melt-quenched amorphous In17Ge15Se68 (at.%); r²SCAN+rVV10 (remark: a learned potential made the glass); vibrational entropy S_vib at 300 K: 4.94 k_B per atom; ZPE: 26.1 meV/atom
amorphous C70Si23H7 at 2.629 g/cm³; r²SCAN+rVV10 (remark: a learned potential made the glass); vibrational entropy S_vib at 300 K: 0.972 k_B per atom; ZPE: 144 meV/atom
melt-quenched amorphous Hf0.52Sc0.48O1.091N0.446; r²SCAN+rVV10 (remark: a learned potential made the glass); vibrational entropy S_vib at 300 K: 2.33 k_B per atom; ZPE: 68.1 meV/atom
melt-quenched amorphous H32N31B22Si15 (ρ = 1.967 g/cm³); r²SCAN+rVV10 (remark: a learned potential made the glass); vibrational entropy S_vib at 300 K: 0.993 k_B per atom; ZPE: 166 meV/atom
melt-quenched amorphous (Ta2O5)0.85(La2O3)0.15; r²SCAN+rVV10 (remark: a learned potential made the glass); vibrational entropy S_vib at 300 K: 2.57 k_B per atom; ZPE: 69.4 meV/atom
melt-quenched amorphous Si85O9H6 (at.%, ρ = 2.171 g/cm³); r²SCAN+rVV10 (remark: a learned potential made the glass); vibrational entropy S_vib at 300 K: 2.33 k_B per atom; ZPE: 70.8 meV/atom
melt-quenched amorphous As8Se92 (at.%); r²SCAN+rVV10 (remark: a learned potential made the glass); vibrational entropy S_vib at 300 K: 5.36 k_B per atom; ZPE: 24.4 meV/atom
amorphous Ti91Bi9 oxide; r²SCAN+rVV10 (remark: a learned potential made the glass); vibrational entropy S_vib at 300 K: 2.16 k_B per atom; ZPE: 72.5 meV/atom
melt-quenched amorphous (SnO2)0.601(SiO2)0.306(In2O3)0.093; r²SCAN+rVV10 (remark: a learned potential made the glass); vibrational entropy S_vib at 300 K: 2.24 k_B per atom; ZPE: 77.5 meV/atom
amorphous As39Ge6Te55; r²SCAN+rVV10 (remark: a learned potential made the glass); vibrational entropy S_vib at 300 K: 5.53 k_B per atom; ZPE: 21.5 meV/atom
amorphous Sb29Ge23S24Se24; r²SCAN+rVV10 (remark: a learned potential made the glass); vibrational entropy S_vib at 300 K: 4.75 k_B per atom; ZPE: 28.6 meV/atom
melt-quenched amorphous Ge28Sb36Te17S19 (at.%); r²SCAN+rVV10 (remark: a learned potential made the glass); vibrational entropy S_vib at 300 K: 5.04 k_B per atom; ZPE: 25.5 meV/atom
a-Ni82La12P6 (at.%); r²SCAN (remark: a learned potential made the glass); vibrational entropy S_vib at 300 K: 4.03 k_B per atom; ZPE: 32.9 meV/atom
amorphous C64Si22N14 at 2.626 g/cm³; r²SCAN+rVV10 (remark: a learned potential made the glass); vibrational entropy S_vib at 300 K: 0.971 k_B per atom; ZPE: 135 meV/atom
melt-quenched amorphous Si53N30H17 (ρ = 2.178 g/cm³); r²SCAN+rVV10 (remark: a learned potential made the glass); vibrational entropy S_vib at 300 K: 1.56 k_B per atom; ZPE: 114 meV/atom
amorphous Ge24As15S32Te29; r²SCAN+rVV10 (remark: a learned potential made the glass); vibrational entropy S_vib at 300 K: 4.63 k_B per atom; ZPE: 31.2 meV/atom